First-principles data

At the GGA-PBEsol level, MgPtV6 (Pm-3) (remark: doubtful) shows an electron-phonon resistivity at 300 K of 146.2 micro-ohm cm. According to r2SCAN meta-GGA, ZnHf5Sb3 (P6_3/mcm) has an electron-phonon resistivity at 300 K of 50.0 micro-ohm cm. At the r2SCAN meta-GGA level, NiCuHf (I4mm) (on the lattice of HfPdNi) shows an electron-phonon resistivity at 300 K of 19.7 micro-ohm cm. According to r2SCAN meta-GGA, SnGaTi2 (I-4m2) has an electron-phonon resistivity at 300 K of 29.4 micro-ohm cm. According to GGA-PBEsol, V6GaC4 (Cmcm) has an electron-phonon resistivity at 300 K of 46.6 micro-ohm cm. At the r2SCAN meta-GGA level, Y3O (R-3c) shows an electron-phonon resistivity at 300 K of 77.5 micro-ohm cm. According to r2SCAN meta-GGA, Heusler AlAu2Sc has an electron-phonon resistivity at 300 K of 40.0 micro-ohm cm. According to PBEsol + spin-orbit coupling, InPtTh (P-62m) has an electron-phonon resistivity at 300 K of 51.0 micro-ohm cm. At the r2SCAN meta-GGA level, Zr2Hf2CN3 (Pmmm) shows an electron-phonon resistivity at 300 K of 15.5 micro-ohm cm. According to r2SCAN meta-GGA, Ba2Sb (I4/mmm) has an electron-phonon resistivity at 300 K of 110.0 micro-ohm cm. At the r2SCAN meta-GGA level, BeZr2BN (R3m) shows an electron-phonon resistivity at 300 K of 14.1 micro-ohm cm. According to r2SCAN meta-GGA, SnRhTh (P-62m) has an electron-phonon resistivity at 300 K of 46.0 micro-ohm cm.